Computed values

| Crystal | Space group | Case | Method | Remark | Result |
|---|---|---|---|---|---|
| monoclinic zirconium oxide | P21/c, no. 14 | V_{O}-Ti_{Zr} pair | HSE06 | shallow levels aren't counted | highest stable q 3 e; lowest stable charge state -1 e |
| monoclinic hafnium dioxide | P21/c, no. 14 | H_{i}-N_{O} pair | HSE06 | the host may rearrange around N_O–H_i(+6); N_O–H_i(+6) may not be converged; shallow levels aren't counted | highest stable q 6 e |